Calculated properties

crystal; symmetry; functional; result
Co4Ti3Ni; Im-3m; vdW-DF-cx; "density of electronic states g(E) within roughly 0.2 eV on either side of the Fermi level 1.002 states/eV per atom; spin polarisation near the Fermi level -18.51 %; maximum local spin moment 0.225 μ_B"
BaCuSeF; P4/nmm; r2SCAN shifted to the HSE06 gap; "calculated E_onset − E_g 0.28 eV; absorption threshold for vertical transitions at α = 10 μm⁻¹ 3.37 eV; α_dir(589 nm) 0.00 per μm; photovoltaic efficiency limit of a 0.5 μm film from direct optical transitions 7.0 %"